Simulation summary

Compound  Space group  Functional  Cell volume [Å³]  Number of formula units Z
Sn2Cu2Ag  C2/m, No. 12  DFT-PBEsol  176.5  2